First-principles data

Calculations on S3Se4Sn3Zn4 (R3m) with DFT (PBEsol) yield a conventional cell volume (hexagonal axes, Z = 3) of 967.4 Å³.